Calculated properties

At the r2SCAN+rVV10 level, amorphous silicon-hydrogen (58 at.% Si and 42 at.% H, 1.881 g/cc) (remark: a learned potential made the glass; this method failed its lab check; its conductivities tend to be low) shows a thermal conductivity (Allen-Feldman, 300 K) of 0.470 W m-1 K-1 and a 300 K thermal diffusivity of 0.275 mm²/s. At the DFT (r2SCAN) level, BaPdGe2 (Cmcm) shows an absolute value of eQV_zz/h at the palladium nucleus of 52.8 MHz and a highest zero-field quadrupole resonance frequency of the Pd nuclei of 14.4 MHz. At the DFT (r2SCAN) level, FeCo4Pd (P2/m) shows a frequency of the lowest Γ-point optical mode (negative values denote imaginary frequencies) of 99.92 1/cm. At the DFT (PBEsol) level, PtCu2Al2 (P3m1) shows a ΔE_f of -0.46 eV per atom. According to r2SCAN with HSE06 band edges, a vacant In site (Va_In) in InGa3O6 (P-1) (at the defect's most favorable μ limit) has an E_f(q = +3, E_F = E_VBM) of 4.25 eV, an E_f(q = +1, E_F = E_VBM) of 4.78 eV, an E_f(q = -2, E_F = E_VBM) of 9.62 eV and an E_f(q = -3, E_F = E_VBM) of 12.38 eV. According to DFT (r2SCAN), FePt4 (231) (I4/m) has a surface energy of 1.82 J/m2. At the DFT (r2SCAN) level, cubic perovskite TlMgF3 shows an E(VB) − E(VB−1) of 2.01 eV. According to hybrid DFT (HSE06), C8H12CdN6O4S2 (P21/c) has a calculated E_gap of 4.02 eV.